crystal; symmetry; theory; remark; result
Re₃WZr₂; P6₃/mmc; DFT-r2SCAN; -; unit cell volume (Z = 2) 212.3 Å³
BeC₂Sc₂; I4/mmm; DFT-PBE; -; "unit cell volume 126.9 Å³; number of formula units Z 2"
Cu₂DySi₂; I4/mmm; SevenNet-l3i5 (machine-learned potential); -; "unit cell volume (10 atoms) 157.4 Å³; volume per atom 15.74 Å³"
Zr2SiO3; P-6m2; MACE-MPA-0 (machine-learned potential); doubtful: it relaxed to a cell whose proportions differ from the given one's by over 8%; "unit cell volume 94.59 Å³; number of atoms in the cell 6"
TiNbGe2Si2; C2; DFT-PBE; -; unit cell volume (12 atoms) 184.4 Å³
Y3Cd4Al2; C2/m; DFT-PBEsol; -; unit cell volume (Z = 2) 405.6 Å³
HfSb3; Cmcm; HISS; -; unit cell volume (Z = 4) 387.1 Å³
NiAuPb2; P-3m1; DFT-r2SCAN; -; "unit cell volume 87.42 Å³; number of atoms in the cell 4"
O₈P₂SnSr; P3̄; DFT-PBEsol; -; "unit cell volume 152.8 Å³; number of atoms in the cell 12"
Mg₃O₄Zn; C2/m; MACE-MPA-0 (machine-learned potential); -; "unit cell volume 156.1 Å³; number of formula units Z 2"
AlCoCu; F4̄3m; DFT-PBE; -; "unit cell volume 170.7 Å³; number of formula units Z 4"
Ca₂Se₄Si; P2₁/m; MACE-MPA-0+D3(BJ) (machine-learned potential); -; "unit cell volume 347.2 Å³; number of atoms in the cell 14"
PbSe₃Ti; P1̄; DFT-HSE06; -; unit cell volume (Z = 2) 264.8 Å³
tellurantimony (antimony telluride); -; r2SCAN+rVV10; -; "unit cell volume (hexagonal axes) 492.6 Å³; number of formula units Z 3"
Al₃N₄Sc; Amm2; optPBE-vdW; -; "unit cell volume 193.3 Å³; number of atoms in the cell 16"
AsCuOPd; P4/nmm; DFT-r2SCAN; -; "unit cell volume (8 atoms) 132.1 Å³; volume per atom 16.51 Å³"
YCuZn5; P4/mmm; DFT-r2SCAN; -; unit cell volume (Z = 1) 120.3 Å³
tetragonal bismuth oxychloride; P4/nmm; BLYP; it relaxed far from the starting structure; "unit cell volume (Z = 2) 197.0 Å³; volume per atom 32.83 Å³"
AsNaSrZn; Imm2; PET-OMat-S (machine-learned potential); -; "unit cell volume 206.4 Å³; number of atoms in the cell 8; volume per atom 25.80 Å³"
C₇Si₅; Pm; MS-PBEl; -; "unit cell volume (12 atoms) 112.6 Å³; volume per atom 9.385 Å³"
CaTaCu2As3; P2221; DFT-r2SCAN; -; unit cell volume (Z = 2) 284.6 Å³
NbRh; P4/mmm; DFT-r2SCAN; -; "unit cell volume 31.27 Å³; number of atoms in the cell 2"
AgAs₃La₂Pd₄; P4̄m2; DFT-r2SCAN; -; "unit cell volume 198.7 Å³; number of formula units Z 1"
GeN₄Si₂; Pm; DFT-PBE; -; "unit cell volume 159.5 Å³; number of formula units Z 2; volume per atom 11.39 Å³"
InGa3Se2S2; P3m1; PBE+D4; -; "unit cell volume 191.5 Å³; number of atoms in the cell 8; volume per atom 23.94 Å³"
GeO₆SiZr; P2; MACE-MPA-0 (machine-learned potential); -; "unit cell volume 168.0 Å³; number of atoms in the cell 9"
fluorite TiO2; Fm-3m; PET-OMat-S (machine-learned potential); -; "unit cell volume (Z = 4) 113.2 Å³; volume per atom 9.430 Å³"
Ba₃MgO₉Sb₂; P6₃/mmc; HSE06+D3; -; "unit cell volume (Z = 2) 414.0 Å³; volume per atom 13.80 Å³"
AgInO₈Te₂; C2/m; DFT-r2SCAN; -; unit cell volume (24 atoms) 383.8 Å³
N₆ScTi₅; C2/m; DFT-r2SCAN; -; "unit cell volume (Z = 2) 233.8 Å³; volume per atom 9.740 Å³"
Ba₂Cu; C2/m; DFT-PBEsol; -; "unit cell volume (6 atoms) 222.2 Å³; volume per atom 37.03 Å³"
cesium hexafluoroosmate(V) (CsOsF₆); R3̄m; SevenNet-0 (machine-learned potential); -; "unit cell volume (hexagonal axes, 24 atoms) 468.5 Å³; volume per atom 19.52 Å³"